{"compound": "WMoS₂Te₂", "space_group": "Pm", "system": "two-dimensional (2D) nanosheet, 1-layer slab", "method": "hybrid DFT (HSE06)", "calculated smallest valence-to-conduction band gap at the same k-point [eV]": 1.795}
{"compound": "Al₁₇O₂₁N₃", "space_group": "P1", "method": "r²SCAN shifted to the HSE06 gap", "refractive index at 30° from [001] at a wavelength of 589 nm": 1.75, "index of refraction at 52° to the b-axis for a wavelength of 589 nm": 1.76, "index of refraction at 39° to the a-axis for a wavelength of 589 nm": 1.76}
{"compound": "NaCdIrH₆", "space_group": "F4̄3m", "method": "revTPSS", "volume [Å3/atom]": 9}
{"compound": "Rb₅TaS₄F₂", "space_group": "Amm2", "method": "r²SCAN+rVV10", "hole mass along the b-axis [m0]": 2.9, "hole effective mass along c [m0]": 12}
{"compound": "BaSr₅O₆", "space_group": "C2/m", "method": "DFT (r2SCAN)", "single-crystal elastic constant C44 [GPa]": 57.0, "single-crystal elastic constant C55 [GPa]": 57.5, "single-crystal elastic constant C66 [GPa]": 53.3, "single-crystal elastic constant C15 [GPa]": -5.0, "single-crystal elastic constant C25 [GPa]": 4.6, "single-crystal elastic constant C35 [GPa]": -0.4}
{"compound": "BaNi₂Ga", "space_group": "R3̄m", "system": "(0001)-oriented surface, a half-occupied layer of Ba termination above Ni", "method": "DFT (r2SCAN)", "specific surface energy [J/m²]": 0.8}
{"compound": "CuGeO₃", "space_group": "C2/m", "method": "r²SCAN+rVV10", "O rms displacement from equilibrium along a, ⟨u_a²⟩^(1/2), at 298 K [Å]": 0.098, "r.m.s. amplitude of vibration of oxygen parallel to the b axis at 298 K [Å]": 0.071, "√⟨u_c²⟩ of O at 298 K [Å]": 0.095}
{"compound": "Y₆MgFe₂", "space_group": "Immm", "method": "DFT (r2SCAN)", "ρλ product along the least favorable axis [×10⁻¹⁶ Ω m²]": 42.1, "degree of spin polarization of the current [%]": 11}
{"compound": "Cu₃VSe₄(110) (P4̄3m)/BaTiO₃(112̄0) (R3m)", "method": "r²SCAN+rVV10", "shortest distance across the interface [Å]": 1.91}
{"compound": "SbNO₂F₆", "space_group": "Cmmm", "system": "at p = 8 GPa", "method": "HSE06+BSE", "ground-state direct-exciton binding energy [eV]": 3.078, "energy of the lowest optically active exciton [eV]": 4.897, "strong-absorption onset (α = 10 μm⁻¹) [eV]": 5.225, "reflectivity R(λ = 589 nm) [%]": 5.532, "RI at 589 nm": 1.615}
{"compound": "Zn₂Ge₂P₃Sb", "space_group": "C2", "system": "-1.2% axial strain in the [010] direction", "method": "DFT (r2SCAN)", "calculated smallest valence-to-conduction band gap at the same k-point [eV]": 1.013}
{"compound": "Hf₆PtIn₂", "space_group": "P6̄2m", "method": "DFT (r2SCAN)", "In 5p electron count per atom (filled states)": 2.5, "occupied In 5p band center relative to the Fermi level [eV]": -2.44}